Calculated properties

CuAgMoTe4 [P222] / SevenNet-0 (machine-learned potential) (remark: doubtful: it includes the strain energy of another functional's geometry) / enthalpy of mixing ΔH_mix from the P-42m end members Cu₂MoTe₄ and Ag₂MoTe₄: -2.177 meV per atom